Task: estimate the r2SCAN+rVV10 result for P63/mmc Ti(0001) on Pmn21 Ag3AsS4(010) (remark: this method failed a lab check: work of separation).
Answer: work of separation 3.65 J/m²

Q: What does r2SCAN+rVV10 give for the Ba (110)/N-terminated antiperovskite-type Ti3AlN (001) interface?
A: The work of separation is 1.44 J/m², the work of adhesion Wad (at most 2γ_metal) is 0.80 J/m², the Young contact angle θY is 0 degrees and the interlayer distance at the interface is 2.68 Å.

Task: estimate the r2SCAN+rVV10 result for cubic Au (111) on top of HfO2 (011) (Pbca) (remark: this method failed a lab check: work of separation).
Answer: work of separation 0.93 J/m²

Q: What does r2SCAN+rVV10 give for tetragonal LaOF (101) on top of trigonal Nd2O2Se (0001)?
A: The work of separation is 1.86 J/m², the shortest nearest-neighbour distance across the interface is 2.32 Å and the interface dipole Δ is 0.186 eV.

Q: What does r2SCAN+rVV10 give for tetragonal In (001) on top of orthorhombic FeB (110)?
A: The work of separation is 1.92 J/m², the shortest nearest-neighbour distance across the interface is 2.44 Å and the work function difference (In minus FeB) is -0.723 eV.

Q: What does r2SCAN+rVV10 give for cubic BN (110) on top of rhombohedral AgScO2 (0001)?
A: The work of separation is 1.12 J/m², the shortest nearest-neighbour distance across the interface is 2.09 Å and the interface dipole Δ is 0.821 eV.

Q: What does r2SCAN+rVV10 give for the Cu3Au (111)/MnP-type NiSi (011) interface?
A: The work of separation is 2.76 J/m², the work of adhesion Wad (at most 2γ_metal) is 2.76 J/m², the Young contact angle θY is 46 degrees and the interlayer distance at the interface is 1.66 Å.

Task: estimate the r2SCAN+rVV10 result for orthorhombic BiInO3 (110) on top of cubic PbS (100).
Answer: work of separation 0.587 J/m², shortest nearest-neighbour distance across the interface 2.38 Å and interface dipole Δ -0.318 eV

Q: What does r2SCAN+rVV10 give for P21/m ZrS3(001) on P21/m HfS3(001)?
A: The work of separation is 0.346 J/m², the shortest nearest-neighbour distance across the interface is 3.61 Å and the interface dipole Δ is 0.00788 eV.

Task: estimate the r2SCAN+rVV10 result for orthorhombic CuTe (001) on top of tetragonal PdHg (101).
Answer: work of separation 0.66 J/m², shortest nearest-neighbour distance across the interface 2.81 Å and work function difference (CuTe minus PdHg) -0.28 eV

Q: What does r2SCAN+rVV10 give for tetragonal MnF2 (100) on top of monoclinic SrBiO3 (010)?
A: The work of separation is 1.44 J/m², the shortest nearest-neighbour distance across the interface is 1.95 Å and the interface dipole Δ is 0.833 eV.

Task: estimate the r2SCAN+rVV10 result for cubic LiCl (100) on top of hexagonal MoTe2 (0001), lattice match 2.
Answer: work of separation 0.232 J/m², shortest nearest-neighbour distance across the interface 3.62 Å and interface dipole Δ -0.146 eV

Task: estimate the r2SCAN+rVV10 result for rhombohedral Ti2O3 (01-12) on top of tetragonal WO3 (001) (remark: this method failed a lab check: work of separation).
Answer: work of separation 1.67 J/m²

Q: What does r2SCAN+rVV10 give for Fd-3m NdPt2(100) on Cmcm YSi(001)?
A: The work of separation is 2.78 J/m², the shortest nearest-neighbour distance across the interface is 2.41 Å and the work function difference (NdPt2 minus YSi) is 1.08 eV.

Task: estimate the r2SCAN+rVV10 result for monoclinic NbAs2 (10-1) on top of cubic CdSe (100) (remark: this method failed a lab check: work of separation).
Answer: work of separation 0.94 J/m²

Q: What does r2SCAN+rVV10 give for hexagonal TaB2 (10-11) on top of hexagonal NbSe2 (0001)?
A: The work of separation is 1.02 J/m², the shortest nearest-neighbour distance across the interface is 2.21 Å and the work function difference (TaB2 minus NbSe2) is -1.26 eV.

Task: estimate the r2SCAN+rVV10 result for hexagonal Ti2AlC (0001) on top of cubic HfN (100).
Answer: work of separation 2.64 J/m², shortest nearest-neighbour distance across the interface 2.64 Å and work function difference (Ti2AlC minus HfN) 2.54 eV

Q: What does r2SCAN+rVV10 give for tetragonal Pt3Ge (101) on top of rhombohedral AlF3 (0001) (remark: this method failed a lab check: work of separation)?
A: The work of separation is 0.49 J/m².

Task: estimate the r2SCAN+rVV10 result for hexagonal Ru2B3 (10-12) on top of orthorhombic Ag3Sn (001).
Answer: work of separation 2.48 J/m², shortest nearest-neighbour distance across the interface 2.37 Å and work function difference (Ru2B3 minus Ag3Sn) 0.39 eV

Task: estimate the r2SCAN+rVV10 result for R-3 YI3(0001) on I-42m Ag2ZnSnS4(001).
Answer: work of separation 0.275 J/m², shortest nearest-neighbour distance across the interface 3.06 Å and interface dipole Δ -0.575 eV

Q: What does r2SCAN+rVV10 give for trigonal SiTe2 (01-11) on top of cubic Au (100), lattice match 3?
A: The work of separation is 1.23 J/m², the shortest nearest-neighbour distance across the interface is 2.52 Å and the work function difference (SiTe2 minus Au) is -0.314 eV.

Task: estimate the r2SCAN+rVV10 result for hexagonal Hf (0001) on top of trigonal Ta2C (0001), lattice match 2.
Answer: work of separation 5.15 J/m², shortest nearest-neighbour distance across the interface 3.07 Å and work function difference (Hf minus Ta2C) -0.340 eV

Task: estimate the r2SCAN+rVV10 result for Fm-3m NaF(100) on Pnnm CaBr2(100), fit 3.
Answer: work of separation 0.108 J/m², shortest nearest-neighbour distance across the interface 3.27 Å and interface dipole Δ -0.757 eV

Task: estimate the r2SCAN+rVV10 result for monoclinic MoTe2 (001) on top of cubic Cu (110), lattice match 4.
Answer: work of separation 1.28 J/m², shortest nearest-neighbour distance across the interface 2.43 Å and work function difference (MoTe2 minus Cu) 0.260 eV